Formula; Space group; Theory; net moment m per formula unit [Bohr magnetons]
tetragonal ThMg₄Rh₂; #136; DFT (r2SCAN); 0.00